Task: estimate the AFQMC on cohesion (with the RPA's size correction) result for Cd2AsBr (space group P-4m2).
Answer: cohesive energy from auxiliary-field quantum Monte Carlo 2.11 eV/atom and ratio of the correlation contribution to the total cohesive energy 46 %